{"formula": "BaBiO2Br", "sg": "I4mm", "xc": "r2SCAN+D3(BJ)", "unit cell volume [Å³]": 223.0, "number of formula units Z": 2}
{"formula": "hexagonal GaTa3C2", "sg": "P63/mmc, No. 194", "xc": "PET-OMAD-S (machine-learned potential)", "unit cell volume (12 atoms) [Å³]": 155.7, "volume per atom [Å³]": 12.98}
{"formula": "orthorhombic ruthenium monosilicide", "sg": "Cmcm, No. 63", "xc": "PBEsol", "unit cell volume [Å³]": 114.3, "number of formula units Z": 4}
{"formula": "MgCu2O3", "sg": "Cmmm", "xc": "PBEsol", "unit-cell volume [Å³]": 123.2, "number of atoms in the cell": 12}
{"formula": "rhombohedral GaCuPdLa", "sg": "R3m, No. 160", "xc": "r2SCAN+rVV10", "volume of the conventional unit cell (hexagonal axes, 12 atoms) [Å³]": 239.5, "volume per atom [Å³]": 19.96}
{"formula": "SiTeS", "sg": "P-1", "xc": "r2SCAN+D4", "unit cell volume (12 atoms) [Å³]": 358.1}
{"formula": "trigonal strontium hexafluorogermanate", "sg": "P312, No. 149", "xc": "GAM", "unit cell volume (8 atoms) [Å³]": 127.8}
{"formula": "orthorhombic SnIn3", "sg": "Pmmn, No. 59", "xc": "PBEsol", "unit cell volume [Å³]": 206.8, "number of atoms in the cell": 8}
{"formula": "trigonal ordered Ba0.5Ca0.5CO3", "sg": "P321, No. 150", "xc": "r2SCAN", "cell volume V [Å³]": 400.5, "number of atoms in the cell": 30}
{"formula": "ZnWO4", "sg": "Cmcm", "xc": "r2SCAN+U", "volume of the conventional unit cell [Å³]": 317.5, "number of formula units Z": 4}
{"formula": "orthorhombic In2ScN3", "sg": "Immm, No. 71", "xc": "LDA", "unit-cell volume (Z = 2) [Å³]": 143.5}
{"formula": "cubic NaK2As", "sg": "F-43m, No. 216", "xc": "PBEsol", "cell volume (16 atoms) [Å³]": 453.0}
{"formula": "BiNbO4", "sg": "Cmc21", "xc": "HSE06", "volume of the conventional unit cell (Z = 4) [Å³]": 333.7}
{"formula": "trigonal Al9CuRu2", "sg": "P-3m1, No. 164", "xc": "r2SCAN-L", "unit cell volume [Å³]": 170.7, "number of atoms in the cell": 12}
{"formula": "cubic PbSc3H", "sg": "Pm-3m, No. 221", "xc": "r2SCAN+rVV10", "unit cell volume (Z = 1) [Å³]": 92.50}
{"formula": "tetragonal Ga13Cu9S24", "sg": "P-4, No. 81", "xc": "HSE06+D3", "volume of the conventional unit cell [Å³]": 858.4, "number of atoms in the cell": 46}
{"formula": "hexagonal ZnRbAs", "sg": "P-6m2, No. 187", "xc": "LDA", "unit cell volume (Z = 1) [Å³]": 80.42}
{"formula": "hexagonal TaAl2", "sg": "P6/mmm, No. 191", "xc": "RPBE", "conventional cell volume (Z = 1) [Å³]": 49.63}
{"formula": "tetragonal MgLiBN2", "sg": "I-4m2, No. 119", "xc": "HSE06+D3", "volume of the conventional unit cell (10 atoms) [Å³]": 123.2}
{"formula": "MgTiNi2", "sg": "Fm-3m", "xc": "LDA", "unit cell volume (16 atoms) [Å³]": 202.7}
{"formula": "rhombohedral Cr2Nb2C3", "sg": "R-3m, No. 166", "xc": "r2SCAN+rVV10", "volume of the conventional unit cell (hexagonal axes) [Å³]": 234.6, "number of atoms in the cell": 21}
{"formula": "tetragonal Cd2MnSr2As2O2", "sg": "I4/mmm, No. 139", "xc": "r2SCAN", "volume of the unit cell [Å³]": 348.8, "number of formula units Z": 2}
{"formula": "monoclinic AsTe2", "sg": "C2/m, No. 12", "xc": "PBEsol+D3(BJ)", "unit cell volume [Å³]": 306.6, "number of formula units Z": 4, "volume per atom [Å³]": 25.55}
{"formula": "hexagonal close-packed thulium", "xc": "r2SCAN", "cell volume [Å³]": 61.14, "number of atoms in the cell": 2, "volume per atom [Å³]": 30.57}